First-principles data

[HSE06 hybrid DFT] RhTaSi (space group Pnma, orthorhombic), (001) surface, t_film = 10.9 Å (remark: doubtful: it includes the strain energy of another functional's geometry): surface energy γ = 3.21 J m-2
[r2SCAN meta-GGA] Ni4NbP2 (space group P4_2/mnm, tetragonal), (001) surface, t_film = 7.0 Å: surface energy γ = 2.19 J m-2
[r2SCAN meta-GGA] Mn8Nb3Zr (space group Cm, monoclinic), (111) surface: surface energy γ = 2.28 J m-2
[r2SCAN+rVV10] Ag2SiS3 (space group Cc, monoclinic), (110) surface (remark: may be polar): surface energy γ = 0.51 J m-2
[vdW-DF-cx] Lu2O2Se (space group P63/mmc), (11-20) surface, 5.6 Å film (remark: doubtful: it includes the strain energy of another functional's geometry): surface energy γ = 1.36 J m-2
[DFT (PBEsol)] InTi4 (space group Immm, orthorhombic), (010) surface, t_film = 5.8 Å: surface energy γ = 1.93 J m-2
[r2SCAN meta-GGA] WHfMn2O8 (space group Cmmm, orthorhombic), (010) surface, t_film = 10.5 Å (remark: not the ground state): surface energy γ = 0.35 J m-2
[MACE-MPA-0 (machine-learned potential)] CrAsSe (space group P213), (001) surface, 6.0 Å film (remark: doubtful): surface energy γ = 0.23 J m-2
[r2SCAN+rVV10] IrFeGd2B4 (space group P2_1/m, monoclinic), (101) surface: surface energy γ = 1.84 J m-2
[r2SCAN meta-GGA] Zn2VO4 (space group P4122), (001) surface: surface energy γ = 0.99 J m-2
[r2SCAN meta-GGA] D03 Fe3Ge, (111) surface: surface energy γ = 1.91 J m-2
[r2SCAN+D3(BJ)] PdYAs2 (space group P4/nmm, tetragonal), (101) surface, t_film = 11.1 Å (remark: doubtful: the cells may differ in a second way, such as a distortion that only some of them made, so their differences needn't come from the stated change): surface energy γ = 1.20 J m-2